(110) ordered Cd$_{0.5}$Zn$_{0.5}$Te surface in I$\bar{4}$2d, #122, 4.4 Å film by hybrid DFT (HSE06) → computed smallest direct gap 2.977 eV